First-principles data

Calculations on CsRbBe2Br6 [No. 15] with r²SCAN+rVV10 yield a cell volume per atom of 37 Å^3/atom. With r²SCAN, we obtain for BaMg2Ag4 [No. 139] a cell volume per atom of 22 Å^3/atom.